Calculated properties

## Al5P3Sb2 (Imm2)
HSE06 results
volume of the unit cell (20 atoms): 473.2 Å³
volume per atom: 23.66 Å³

## Cd4SSeTe2 (No. 10)
PET-MAD-S 1.6 (machine-learned potential) results
volume of the unit cell: 198.2 Å³
number of atoms in the cell: 8

## Sc2MgO4 (No. 227)
PW91 results
volume of the unit cell: 683.2 Å³
number of atoms in the cell: 56

## PbSr3F8 (No. 221)
BLYP results
volume of the unit cell (12 atoms): 210.3 Å³

## KSbO2S (No. 99)
MACE-MPA-0 (machine-learned potential) results
volume of the unit cell: 98.05 Å³
number of atoms in the cell: 5
volume per atom: 19.61 Å³

## Cr2SiBi (No. 12)
r2SCAN+rVV10 results
volume of the unit cell: 2850 Å³
number of atoms in the cell: 160

## CdMgO2 (No. 123)
revTPSS results
volume of the unit cell: 47.10 Å³
number of formula units Z: 1
volume per atom: 11.78 Å³

## PtAs2 (Pa-3)
PBEsol results
volume of the unit cell (12 atoms): 214.2 Å³